DFT results

Within r2SCAN+U, triclinic CrTi5(PO4)6 (space group P1) is found to have a cell volume V of 439.6 Å³ and a number of formula units Z of 1. Within DFT (PBE), KAs4O6Cl (space group P6/mmm) is found to have a cell volume V (12 atoms) of 227.5 Å³ and a volume per atom of 18.96 Å³. Within r2SCAN meta-GGA, rhombohedral Hg3Zn2SeTe4 (space group R3m) is found to have a cell volume V (hexagonal axes, 30 atoms) of 943.4 Å³. orthorhombic SrGa2Se4 (space group Cccm) was studied in DFT (PBEsol), where its cell volume V equals 731.8 Å³ and its number of formula units Z equals 4.